First-principles data

tetragonal FeBe3 [#123], +1.6% uniaxial strain along [110], other dimensions held by PBEsol+DMFT (remark: not the ground state) => highest long-lived on-site d-electron moment in the paramagnetic (PM) phase 0.820 μ_B, highest instantaneous on-site magnetic moment of the d electrons 1.690 μ_B, m*/m_band 2.433
cubic RbTlRuF6 [#216] by PBEsol+DMFT => highest long-lived on-site d-electron moment in the paramagnetic (PM) phase 1.847 μ_B, highest instantaneous on-site magnetic moment of the d electrons 2.080 μ_B
V5Te2 [I4/mmm] by PBEsol+DMFT => highest long-lived on-site d-electron moment in the paramagnetic (PM) phase 0.313 μ_B, highest instantaneous on-site magnetic moment of the d electrons 1.951 μ_B, m*/m_band 1.321
monoclinic Ta2Nb7 [#12] by PBEsol+DMFT => highest long-lived on-site d-electron moment in the paramagnetic (PM) phase 0.159 μ_B, highest instantaneous on-site magnetic moment of the d electrons 1.744 μ_B, m*/m_band 1.093
trigonal Zr3VIn2C2 [#156] by PBEsol+DMFT => highest long-lived on-site d-electron moment in the paramagnetic (PM) phase 0.382 μ_B, highest instantaneous on-site magnetic moment of the d electrons 1.889 μ_B, m*/m_band 1.255
hexagonal FeZn2Al6 [#189], +0.5% biaxial strain in the (0001) plane by PBEsol+DMFT => highest long-lived on-site d-electron moment in the paramagnetic (PM) phase 0.168 μ_B, highest instantaneous on-site magnetic moment of the d electrons 1.615 μ_B, m*/m_band 1.095
tetragonal In2CuMnS4 [#121], aluminum incorporated on the manganese sublattice, 1 in 4 by PBEsol+DMFT => highest long-lived on-site d-electron moment in the paramagnetic (PM) phase 3.931 μ_B, highest instantaneous on-site magnetic moment of the d electrons 4.005 μ_B
ZrNbMn2Ge2 [P4mm] by PBEsol+DMFT => highest long-lived on-site d-electron moment in the paramagnetic (PM) phase 2.359 μ_B, highest instantaneous on-site magnetic moment of the d electrons 2.887 μ_B